Conduction-band electrons in chalcopyrite AlInAs2 was studied in HSE06 with spin–orbit coupling, where its S at carrier concentration 1e+18 cm⁻³ and T = 900 K equals -361 uV/K, its S at carrier concentration 1e+19 cm⁻³ and T = 900 K equals -193 uV/K and its S at carrier concentration 1e+20 cm⁻³ and T = 900 K equals -158 uV/K.
β-(Al0.125Ga0.875)2O3/β-(Al0.375Ga0.625)2O3, pseudomorphic on β-Al0.5In0.25Ga1.25O3(−201) was studied in a dielectric-dependent hybrid with spin–orbit coupling, where its electron barrier from β-(Al0.125Ga0.875)2O3 into β-(Al0.375Ga0.625)2O3 equals 0.398 eV, its theoretical band gap Eg of β-(Al0.125Ga0.875)2O3 equals 5.140 eV and its theoretical band gap Eg of β-(Al0.375Ga0.625)2O3 equals 5.618 eV.